DFT results

When a neutral Au interstitial in Ti3AuC [Pm-3m] (40-atom cell) is calculated with DFT-HSE06, the mean density of states in a window of roughly ±0.4 eV centred on EF is 0.414 states/eV per atom.
When Ga3Rh2Y [#191] is calculated with DFT-r2SCAN, the spectral position of the reflectivity minimum is 610 nm and the dip reflectance is 40 %.